1. Cu3GeN in Pm-3m: DFT-PBEsol lowest optical phonon at the zone centre (negative if imaginary) -74.45 cm⁻¹
2. Mg2Pd3Sb in P-3m1, -2.4% biaxial strain in the (0001) plane: hybrid DFT (HSE06) lowest optical phonon at the zone centre (negative if imaginary) 75.52 cm⁻¹